Q: What does r²SCAN+rVV10 give for C4H5GdN2O7S [P21/c, No. 14]?
A: The hole mass within layers is 1.8 m_e, the hole density of states mass is 3.3 m_e, the effective density of valence states at 300 K is 1.5e+20 per cm³, the distance to the next valence band of its spin is 0.00 eV and the distance to the valence top of the other spin is 0.01 eV.